DFT results

HgIBr (space group Pnma)
functional: r²SCAN+D4
unit cell volume (12 atoms): 438.4 Å³

Al6AsN5 (space group P31m)
functional: DFT-PBEsol
unit cell volume (12 atoms): 143.3 Å³

Tl₂Te₃ (space group Cc)
functional: rVV10
unit cell volume (Z = 4): 734.0 Å³

LuTaO₄ (space group Immm)
functional: DFT-r2SCAN
unit cell volume (Z = 8): 617.7 Å³